First-principles data

Task: estimate the r2SCAN result for glassy Si₁₈.₆Ge₁₁.₂Ca₅.₃O₆₄.₉ (remark: a learned potential made the glass).
Answer: low-frequency dielectric constant 5.727

Task: estimate the r2SCAN result for glassy La₁₃.₅Ti₁₃.₁Al₁₀.₈O₆₂.₆ (remark: a learned potential made the glass).
Answer: low-frequency dielectric constant 18.856

Q: What does r2SCAN give for amorphous Ge25In14Se32Te29 (remark: a learned potential made the glass)?
A: The low-frequency dielectric constant is 19.983.

Task: estimate the r2SCAN result for glassy La₁₇.₉Al₁₀.₇Hf₉.₅O₆₁.₉ (remark: a learned potential made the glass).
Answer: low-frequency dielectric constant 18.8

Task: estimate the r2SCAN result for glassy Si₁₈.₇B₁₀.₁Ge₄.₃Sr₂.₉O₆₄ (remark: a learned potential made the glass).
Answer: low-frequency dielectric constant 4.853

Q: What does r2SCAN give for glassy Hf–La–O–N (33.7 at.% Hf, 3.7 at.% La, 41.9 at.% O and 20.7 at.% N) (remark: a learned potential made the glass)?
A: The low-frequency dielectric constant is 23.7.

Task: estimate the r2SCAN result for amorphous As7S71Se22 (remark: a learned potential made the glass).
Answer: low-frequency dielectric constant 5.73